Simulation summary

At the DFT (r2SCAN) level, Cr2VS4 (space group C2/m) shows a bulk modulus B of 80 GPa. According to r2SCAN+SOC, neutral antisite silicon on the molybdenum sublattice (SiMo) in MoSi (space group P4/nmm) (32-atom supercell) has a DOS within ~0.4 eV of E_F of 0.345 states/eV per atom. At the DFT (r2SCAN) level, Sr6PdAg5 (space group Cmmm) shows a worst-axis ρ_0λ of 13.7 ×10⁻¹⁶ Ω m². According to hybrid DFT (HSE06), CaV4O10 (space group Pmm2) has a largest magnitude of the magnetisation integrated over one V-centred atomic sphere of 0.70 Bohr magnetons. At the DFT (r2SCAN) level, SrPdPuO6 (space group P-31c) shows an E above hull of 69 meV per atom, a cohesive energy per atom of 5.00 eV per atom, a density of 6.62 g/cc and a formation energy with SOC of -2.154 eV per atom. According to hybrid DFT (HSE06), ReAlSi (space group I4mm) has a ΔH_f of -0.60 eV per atom. At the DFT (r2SCAN) level, ordered LaMg0.5Zn2.5 (space group Cmcm) shows a real part of the dielectric constant at a wavelength of 633 nm of -3.3 and an absorptive part ε_2 of the complex permittivity for 633 nm light of 18. At the hybrid DFT (HSE06) level, barylite-1O (BaBe2Si2O7) shows a theoretical E_g of 7.64 eV. At the r2SCAN+U and HSE06 level, AgFe(SO4)2 (space group C2/m) shows a highest polar LO phonon frequency of 1277 cm^-1. According to r2SCAN+rVV10, C7H13IO5 (space group C2) has an energy separation ΔE to the next valence band of 0.09 eV. According to r2SCAN shifted to the HSE06 gap + spin-orbit coupling, Tl6PbBr8 (space group R-3) has a n_o(589 nm) of 2.42 and a refractive index at 589 nm for light polarized along c of 2.44. At the DFT (r2SCAN) level, Sc6Ru4FeCo (space group P4/mmm) (uniaxial strain ∥ [100]: +3%) (remark: doubtful) shows an average volume per atom of 16.5 Å^3/atom.